Simulation summary

[r2SCAN] Nb4SnC2Bi (P-6m2): real relative permittivity (n² − k²) at 633 nm = -3.0, imaginary dielectric function ε2(633 nm) = 19
[r2SCAN] rhombohedral AlYCO (R3̄m, rhombohedral): energy separation ΔE to the next valence band = 0.00 eV
[r2SCAN] hexagonal Ir₃HfB₂ (P6/mmm, hexagonal): modulus of rigidity (G) = 142 GPa, Young's modulus E = 367 GPa
[PBEsol] rhombohedral InCsS₂ (R3̄m, rhombohedral): frequency of the lowest Γ-point optical mode (negative values denote imaginary frequencies) = 56.07 1/cm, average ε∞ = 6.074, direction-averaged n(0) = 2.465, extraordinary minus ordinary refractive index = -0.169
[r2SCAN+rVV10] orthorhombic TiLi₂Cs₂Se₄ (C222, orthorhombic): bulk modulus K = 20 GPa
[r2SCAN] CrVO4-type InPO4 (Cmcm), (010) surface, ending in half a plane of In over 2 O: specific surface energy = 0.99 J/m2
[r2SCAN] KLa2TaO6 (C2/m): 5d-projected electron count per Ta site in the occupied bands = 2.4, occupied Ta 5d band center relative to the valence band maximum = -3.06 eV, 2p-projected electron count per O site in the occupied bands = 4.8, occupied O 2p band center relative to the valence band maximum = -1.63 eV
[r2SCAN+U] olivine MnLiAsO₄, (101) surface plane: surface ionization energy = 4.95 eV
[HSE06] orthorhombic InRbCsSb₂ (Cmcm, orthorhombic): calculated VBM–CBM gap = 1.02 eV
[r2SCAN] monoclinic Fe₂Sc₂Ge₂C (C2/m, monoclinic): (ρλ)_max (worst transport axis) = 43.3 ×10⁻¹⁶ Ω m²
[HSE06] tetragonal CaGe₂S₃ (I4/mmm, tetragonal): ρ_calc = 3.701 g/cm^3, average nearest-neighbor distance = 2.658 Å, lattice constant a = 3.893 Å, c-axis length = 16.67 Å, average nearest-neighbor distance at the 6-coordinate Ge site = 2.746 Å
[r2SCAN+rVV10] orthorhombic Tl₄AtCl₃ (Cmmm, orthorhombic): 6s-projected electron count per Tl site in the occupied bands = 1.9, occupied Tl 6s band center relative to the valence band maximum = -4.14 eV, 6p-projected electron count per Tl site in the occupied bands = 0.8, 6p-projected electron count per At site in the occupied bands = 5.1, occupied At 6p band center relative to the valence band maximum = -1.63 eV, 3p-projected electron count per Cl site in the occupied bands = 5.5